DFT results

Q: What does r²SCAN give for zirconia in No. 62?
A: The hull distance is 27 meV per atom, the E_coh is 7.51 eV per atom and the mass density is 5.71 g/cm3.
As measured, ZrO2 (monoclinic, P21/c) has a cohesive energy of 7.63 eV per atom (atomization enthalpy at 298 K, thermochemical cycle). As measured, ZrO2 (phase not stated) has a density of 6 g/cm³ (engineering ceramic).

Task: estimate the r²SCAN result for Y₂MgRu in No. 123.
Answer: avg. Bader charge (Y) 1.36 e, avg. Bader charge (Mg) -0.44 e and avg. Bader charge (Ru) -2.28 e